{"compound": "antiperovskite Ca3NTl", "method": "r2SCANh", "calculated density [g/cc]": 4.73, "E_hull (compound itself excluded from the hull) [meV/atom]": 36}
{"compound": "As4O12Sn", "space_group": "Pbcn", "method": "DFT-r2SCAN", "calculated density [g/cc]": 4.38, "E_hull (compound itself excluded from the hull) [meV/atom]": 40, "cohesive energy [eV per atom]": 4.19}
{"compound": "NiS5Ta2", "space_group": "Cmcm", "method": "r2SCAN+rVV10", "calculated density [g/cc]": 6.12}
{"compound": "amorphous Zn0.44In0.3Ga0.15Al0.11O1.28", "method": "r2SCAN+rVV10", "remark": "a learned potential made the glass", "mass density (ρ) [g/cc]": 5.673, "elastic modulus (E) [GPa]": 99.693, "average number of nearest neighbors per cation": 4.635, "bond length (mean) [Å]": 2.006, "per-atom formation energy [eV per atom]": -1.895}
{"compound": "amorphous Co47Fe34B19", "method": "DFT-r2SCAN", "remark": "a learned potential made the glass", "mass density (ρ) [g/cc]": 7.93}
{"compound": "CaSbZr", "space_group": "I4/mmm", "method": "DFT-r2SCAN", "calculated density [g/cc]": 5.21, "E_hull (compound itself excluded from the hull) [meV/atom]": 68, "cohesive energy [eV per atom]": 4.30, "total density of states (TDOS) at EF [per eV per atom]": 0.77}
{"compound": "RhPt4", "space_group": "I4/m", "method": "DFT-r2SCAN", "calculated density [g/cc]": 19.48, "E_hull (compound itself excluded from the hull) [meV/atom]": 0, "cohesive energy [eV per atom]": 5.65, "total density of states (TDOS) at EF [per eV per atom]": 1.26}
{"compound": "Ge7N10Sr", "space_group": "Pc", "method": "DFT-r2SCAN", "calculated density [g/cc]": 4.88}
{"compound": "Pb2TeI2", "space_group": "R-3m", "method": "r2SCAN+rVV10", "calculated density [g/cc]": 6.76, "E_hull (compound itself excluded from the hull) [meV/atom]": 8, "cohesive energy [eV per atom]": 2.95}
{"compound": "Pb6S5", "space_group": "C2/m", "method": "r2SCAN+rVV10", "calculated density [g/cc]": 7.78, "E_hull (compound itself excluded from the hull) [meV/atom]": 100, "cohesive energy [eV per atom]": 3.60, "total density of states (TDOS) at EF [per eV per atom]": 0.05}
{"compound": "SnSr2Te3", "space_group": "Immm", "method": "DFT-PBEsol", "calculated density [g/cc]": 5.401, "avg. NN distance rNN [Å]": 3.230, "lattice constant a [Å]": 4.606, "unit cell dimension b [Å]": 6.510, "c lattice constant [Å]": 13.88, "⟨dNN⟩ (Sr site, 6-fold coordination) [Å]": 3.282}
{"compound": "Zn17MnW18N36", "space_group": "P-3m1", "method": "DFT-r2SCAN", "calculated density [g/cc]": 11.66, "E_hull (compound itself excluded from the hull) [meV/atom]": 35, "cohesive energy [eV per atom]": 5.20}
{"compound": "amorphous W65Si35", "method": "DFT-r2SCAN", "remark": "a learned potential made the glass", "mass density (ρ) [g/cc]": 14.282, "mean coordination": 12.252, "bond length (mean) [Å]": 2.781, "per-atom formation energy [eV per atom]": 0.128}
{"compound": "Pt4GeTe5", "space_group": "R-3m", "method": "DFT-r2SCAN", "calculated density [g/cc]": 11.24, "avg. NN distance rNN [Å]": 2.778, "lattice constant a [Å]": 3.971, "c lattice constant [Å]": 48.38, "⟨dNN⟩ (Pt site, 6-fold coordination) [Å]": 2.776}
{"compound": "Hf2Li2MgN4", "space_group": "Pm", "method": "DFT-r2SCAN", "calculated density [g/cc]": 7.43, "E_hull (compound itself excluded from the hull) [meV/atom]": 105, "cohesive energy [eV per atom]": 5.50}
{"compound": "Ge5Pt3", "space_group": "Pnma", "method": "DFT-r2SCAN", "calculated density [g/cc]": 10.99, "E_hull (compound itself excluded from the hull) [meV/atom]": 19, "cohesive energy [eV per atom]": 4.92, "total density of states (TDOS) at EF [per eV per atom]": 0.38}
{"compound": "O4SbTa", "space_group": "Pnna", "method": "r2SCAN+rVV10", "calculated density [g/cc]": 7.53, "E_hull (compound itself excluded from the hull) [meV/atom]": -37, "cohesive energy [eV per atom]": 6.22, "observed": "O4SbTa (stibiotantalite, Pna21): density = 7.46 g/cm³"}
{"compound": "ordered BaSi0.5Ge0.5O3", "space_group": "P21", "method": "DFT-PBEsol", "calculated density [g/cc]": 4.811, "avg. NN distance rNN [Å]": 1.861, "lattice constant a [Å]": 4.567, "unit cell dimension b [Å]": 12.64, "c lattice constant [Å]": 5.636, "β angle of the conventional unit cell [°]": 90.19}
{"compound": "ScNiSn", "space_group": "P-62m", "method": "DFT-r2SCAN", "calculated density [g/cc]": 7.02, "E_hull (compound itself excluded from the hull) [meV/atom]": -2, "cohesive energy [eV per atom]": 4.60, "total density of states (TDOS) at EF [per eV per atom]": 0.29}
{"compound": "amorphous Ge23In15Te62", "method": "r2SCAN+rVV10", "remark": "a learned potential made the glass", "mass density (ρ) [g/cc]": 5.58}
{"compound": "Ag2Te", "space_group": "P-3m1", "method": "rev-vdW-DF2", "calculated density [g/cc]": 8.27, "total density of states (TDOS) at EF [per eV per atom]": 0.496, "observed": "Ag2Te (hessite, P21/c): density = 8.5 g/cm³"}
{"compound": "BrIPd", "space_group": "P212121", "method": "DFT-r2SCAN", "calculated density [g/cc]": 5.49, "E_hull (compound itself excluded from the hull) [meV/atom]": 14, "cohesive energy [eV per atom]": 2.58}
{"compound": "amorphous Hf40Ta35Ba25 oxide", "method": "r2SCAN+rVV10", "remark": "a learned potential made the glass", "mass density (ρ) [g/cc]": 7.63}
{"compound": "RaSrSTe", "space_group": "P2/m", "system": "Pm order with 67% unlike pairs", "method": "DFT-HSE06", "calculated density [g/cc]": 5.286, "avg. NN distance rNN [Å]": 3.275}
{"compound": "amorphous Si0.81Li0.12B0.07O1.785", "method": "r2SCAN+rVV10", "remark": "a learned potential made the glass", "mass density (ρ) [g/cc]": 2.25}
{"compound": "MgBeZn2Se4", "space_group": "I-42m", "method": "DFT-PBEsol", "calculated density [g/cc]": 4.586, "avg. NN distance rNN [Å]": 2.329, "lattice constant a [Å]": 5.640, "c lattice constant [Å]": 10.93, "⟨dNN⟩ (Be site, 4-fold coordination) [Å]": 2.237}
{"compound": "Ti2Ni4Cu3", "space_group": "P-3m1", "method": "DFT-r2SCAN", "calculated density [g/cc]": 8.14}
{"compound": "O2Ti", "space_group": "Pbca", "method": "DFT-r2SCAN", "calculated density [g/cc]": 4.67, "E_hull (compound itself excluded from the hull) [meV/atom]": 63, "cohesive energy [eV per atom]": 6.72, "observed": "O2Ti (phase not stated): cohesive energy = 1913 kJ/mol (enthalpy of atomisation at 298.15 K); O2Ti (rutile, P42/mnm): density = 4.26 g/cm³ (specific gravity)"}
{"compound": "RbTaO3", "space_group": "R-3", "method": "DFT-HSE06", "calculated density [g/cc]": 6.342, "avg. NN distance rNN [Å]": 2.108, "lattice constant a [Å]": 5.474, "c lattice constant [Å]": 19.04, "⟨dNN⟩ (Rb site, 6-fold coordination) [Å]": 2.913}
{"compound": "Sr32Mg16AlP31", "space_group": "Cm", "method": "LAK", "calculated density [g/cc]": 3.17, "E_hull (compound itself excluded from the hull) [meV/atom]": 22}
{"compound": "O5Sc6", "space_group": "C2/m", "method": "DFT-r2SCAN", "calculated density [g/cc]": 4.37, "E_hull (compound itself excluded from the hull) [meV/atom]": 72, "cohesive energy [eV per atom]": 6.34, "total density of states (TDOS) at EF [per eV per atom]": 0.47}
{"compound": "amorphous Mo0.5B0.4Ti0.1", "method": "DFT-r2SCAN", "remark": "a learned potential made the glass", "mass density (ρ) [g/cc]": 7.942, "mean coordination": 11.5, "bond length (mean) [Å]": 2.578, "per-atom formation energy [eV per atom]": -0.194}